Computed values

Crystal & Symmetry & System & Theory & Result \\
\hline
Sc3Am(BO3)4 & C2 & - & DFT-r2SCAN & magnetisation 0.32 T \\
TiSiGe & Fdd2, no. 43 & under uniaxial strain of +3% in the [100] direction & DFT (LDA) & density of states within about 0.2 eV of the Fermi level 0.336 states/eV per atom; uniaxial stress, positive in tension 7.125 GPa \\
Mn2FeNi & Pmm2 & at 4 GPa & DFT-HSE06 & computed band gap 0.00 eV \\
BeNa$_{2}$GeS$_{4}$ & I$\bar{4}$, no. 82 & - & DFT-HSE06 & computed smallest direct gap 4.220 eV; median energy of the optical transitions 7.728 eV \\